Calculated properties

hybrid DFT (HSE06) predicts that a Cl-on-S substitution (ClS) in zinc-blende beryllium sulfide has an ε(1+/0) − E$_v$ of 3.99 eV, an E$_c$ − ε(1+/0) of 0.10 eV, an ε(0/1-) − E$_v$ of 4.04 eV and an E$_c$ − ε(0/1-) of 0.05 eV. SevenNet-0 (machine-learned potential) predicts that Hf$_5$Ni [P2/m] has an atomic volume of 20.3 Å^3/atom. DFT (r2SCAN) gives LiBi$_3$O$_4$At$_2$ [Amm2] a m$_h$* along b of 0.42 mₑ and an a-axis hole mass m$_h$,a of 0.50 mₑ. DFT (r2SCAN) gives Y$_2$CuSn$_6$ [Cmmm] a lightness (L*) of 83, a CIELAB a* (+ red, − green) of 1, a b* of 1 and a C* value in CIELAB color space of 2. DFT (r2SCAN) predicts that oxide argyrodite Li$_6$O(PO$_4$)Br (remark: signs depend on the cell's orientation) has a Pockels tensor component r$_{41}$ (electronic part) of 0.07 pm/V. DFT (r2SCAN) gives ZnGeTeO6 [P312] (remark: without LO-TO splitting) a top zone-centre optical mode of 710 cm^-1. DFT (r2SCAN) predicts that CaCu8In3 [R3m] has a Bader volume averaged over Ca sites of 12.1 Å^3, a Bader volume averaged over Cu sites of 14.0 Å^3 and a Bader volume averaged over In sites of 19.0 Å^3. r2SCAN with HSE06 band edges predicts that a Dy interstitial (Dy$_{\mathrm{i}}$) in Li$_3$DySb$_2$ [P-3m1] (remark: 4f levels left out) has an ε(3+/2+) − E$_v$ of 0.06 eV, an E$_c$ − ε(3+/2+) of 0.06 eV, an ε(2+/1+) − E$_v$ of 0.10 eV, an E$_c$ − ε(2+/1+) of 0.03 eV, an ε(1+/0) − E$_v$ of 0.12 eV and an E$_c$ − ε(1+/0) of 0.01 eV. r2SCAN with HSE06 band edges predicts that a Mg-site vacancy (VMg) in ordered inverse spinel magnesium orthotitanate (site 4a at 0 0.25 0) has a number of unpaired electrons in the +3 charge state of 1, a number of unpaired electrons in the +2 charge state of 0.00, a number of unpaired electrons in the +1 charge state of 1, a number of unpaired electrons in the 0 charge state of 0.00, a number of unpaired electrons in the -1 charge state of 1 and a number of unpaired electrons in the -2 charge state of 0.00. DFT (r2SCAN) predicts that Sc$_4$C$_2$BiP [P-6m2] has an ε$_2$^inter(3 eV) of 9.7 and an ε$_2$^inter(5 eV) of 8.6. DFT (r2SCAN) gives HfPt$_5$P [P4/mmm] a volume-normalised absorption cross-section of a small spherical particle in water over 400–700 nm of 9.3 μm²/μm³ and a volume-normalised absorption cross-section of a small spherical particle in water over 700–1350 nm of 3.5 μm²/μm³. DFT (r2SCAN) predicts that SrSnTeO$_6$ [P312] (remark: signs depend on the cell's orientation) has an ionic Pockels coefficient r22 of 0.06 pm/V and an ionic Pockels coefficient r41 of 0.02 pm/V. DFT (r2SCAN) predicts that Ba$_2$Mg$_4$Zn$_3$Ga [P-4m2] has a crystal density of 4.02 g/cc. DFT (r2SCAN) gives V$_2$Co$_4$Ni$_3$ [C2/m] a shear modulus μ of 91.0 GPa, a Young's modulus E of 237 GPa, a lateral contraction ratio ν of 0.30, a crystal density of 8.59 g/cc, a bulk modulus under hydrostatic loading of 199 GPa and a universal elastic anisotropy (A$_U$) of 2.1. r2SCAN+rVV10 predicts that P-1 CaGe2O5(010) on P4/nmm BiOBr(001) has a separation work of 0.38 J/m^2, a d$_{min}$ (film–substrate) of 2.34 Å and an interfacial dipole of -0.67 eV. DFT-LDA predicts that CS$_{14}$ [R-3m] (+3% biaxial strain in the (0001) plane, other dimensions held) has an average electron effective mass of 0.78 mₑ.